Calculated properties

According to r²SCAN, the rhombohedral NbHfC$_{2}$(10$\bar{1}$4) surface (R$\bar{3}$m, #166) has a work function of 3.57 eV.

According to r2SCAN+rVV10, tetragonal TaBa$_{4}$P$_{4}$ (P4$_{2}$/nmc, #137) has a quadrupole coupling size (Ta) of 247 MHz, a highest NQR line (Ta) of 52.9 MHz, a field gradient Vzz (P) of -2.57 ×10²¹ V/m² and a field gradient's asymmetry (P) of 0.58.

At the r²SCAN level, hexagonal NiV$_{3}$Nb$_{2}$ (P6$_{3}$/mmc, #194) shows a quadrupole coupling size (V) of 3.46 MHz, a highest NQR line (V) of 0.722 MHz, a field gradient Vzz (Ni) of 0.56 ×10²¹ V/m², a field gradient's asymmetry (Ni) of 0.00, a quadrupole coupling size (Ni) of 2.19 MHz and a highest NQR line (Ni) of 1.10 MHz.

At the r²SCAN level, orthorhombic CrWHf (Imma, #74) shows a mean interband ε2 from 800 to 2500 nm of 38.

At the r²SCAN level, trigonal IrRhAlO$_{6}$ (P$\bar{3}$1c, #163) shows a magnetisation of 0.38 T and a spin polarisation at Fermi level of 8 %.

According to r²SCAN, monoclinic ZrSc$_{2}$YS$_{4}$ (P2/m, #10) has an elastic constant (C44) of 91.0 GPa, an elastic constant (C55) of 89.6 GPa, an elastic constant (C66) of 59.7 GPa, an elastic constant (C15) of -41.0 GPa, an elastic constant (C25) of 40.8 GPa and an elastic constant (C35) of 0.5 GPa.

According to r2SCAN+rVV10 with HSE06 band edges, R-3c AlF3(01-12) on P-31m Li2ZrF6(10-10) has a valence offset (film less substrate) of -1.13 eV and a conduction offset (film less substrate) of 0.635 eV.

At the r²SCAN level, monoclinic Sc$_{2}$MnNa$_{3}$S$_{6}$ (C2/m, #12) shows a formation energy of -1.70 eV/atom.